According to LDA, Cr₂CN (P4/mmm) has a magnetic moment of 0.00 μB per formula unit.
At the r2SCAN level, TiVC₂ (P6₃/mmc) shows a magnetic moment of 0.62 μB per formula unit.
According to r2SCAN, Ti5SiSb2 (I4/mcm) has a magnetic moment of 0.00 μB per formula unit.
According to r2SCAN, stillwellite-type strontium borophosphate has a magnetic moment of 0.00 μB per formula unit.
According to PBE, CoFe (R-3m) has a magnetic moment of 4.09 μB per formula unit.
According to r2SCAN, LaCd₂SbO₆ (R3̄) has a magnetic moment of 0.00 μB per formula unit.
At the PBE+U level, Li₂PdCrO₄ (C2/m) (remark: another spin order may be lower) shows a magnetic moment of 0.97 μB per formula unit.
At the r2SCAN level, AgZn2GaO4 (I-42m) shows a magnetic moment of 0.00 μB per formula unit.
According to r2SCAN, CsCuCoF6 (C2/c) has a magnetic moment of 0.00 μB per formula unit.
According to PBEsol, Mn₈GaGe₃ (Amm2) (remark: another spin order may be lower) has a magnetic moment of 14.49 μB per formula unit.
According to HISS, Ba2SrRuO6 (I4/m) (remark: not the ground state) has a magnetic moment of 2.0 μB per formula unit.
At the r2SCAN level, HfSnB (P3̄m1) shows a magnetic moment of 0.00 μB per formula unit.
According to r2SCAN, rubidium tetrafluoroaluminate (P4/mbm) has a magnetic moment of 0.00 μB per formula unit.
According to PBE, Cr₄SiS₈ (F4̄3m) has a magnetic moment of 0.00 μB per formula unit.
At the r2SCAN level, Sr₃LaP₃ (R3c) shows a magnetic moment of 0.00 μB per formula unit.
At the PBE level, Pb₂FeNbO₆ (P4/mmm) (remark: another spin order may be lower) shows a magnetic moment of 4.34 μB per formula unit.
According to r2SCAN, K₂Cu₂SnO₄ (C2/c) has a magnetic moment of 0.00 μB per formula unit.
According to r²SCAN+rVV10, cesium tetrabromomanganate (I4/mmm) (remark: not the ground state) has a magnetic moment of 5.00 μB per formula unit.
According to HSE06, CsSb(BO₃)₂ (R3̄) has a magnetic moment of 0.00 μB per formula unit.
At the r²SCAN+U+rVV10 level, (H₃O)PbFe₅(HSO₄)₆(SO₄)₆ (P1) (remark: the magnetic order is undecided) shows a magnetic moment of 5.00 μB per formula unit.
According to r2SCAN, Pb₅CuF₁₂ (C2/m) (remark: the magnetic order is undecided) has a magnetic moment of 1.00 μB per formula unit.
According to r²SCAN+U, Li₄MnOF₅ (C2/m) has a magnetic moment of 0.00 μB per formula unit.
According to r²SCAN+rVV10, Tb₂MnVO₈ (I4̄m2) (remark: 4f moments left out; the magnetic order is undecided) has a magnetic moment of 2.00 μB per formula unit.
According to r²SCAN+U, AgMnF₃ (C2/m) (remark: the magnetic order is undecided) has a magnetic moment of 5.0 μB per formula unit.
At the PBE level, stannite CuMn₂InSe₄ shows a magnetic moment of 0.00 μB per formula unit.
At the r2SCAN level, NbFe₆Au₂Ge₄ (P6/mmm) shows a magnetic moment of 0.00 μB per formula unit.
According to r2SCAN, NaIr2P2 (I4/mmm) has a magnetic moment of 0.00 μB per formula unit.
At the r2SCAN level, AlWO₄ (Pmmm) shows a magnetic moment of 0.00 μB per formula unit.
According to r2SCAN, Fe₂VAl (P4/mmm) has a magnetic moment of 0.00 μB per formula unit.
At the r2SCAN level, Sc₂Ni₂Si (Immm) shows a magnetic moment of 0.00 μB per formula unit.
According to r²SCAN+U, double perovskite barium manganese tungstate has a magnetic moment of 0.00 μB per formula unit.
According to r²SCAN+rVV10, Sr2CdAs2 (Cmc21) has a magnetic moment of 0.00 μB per formula unit.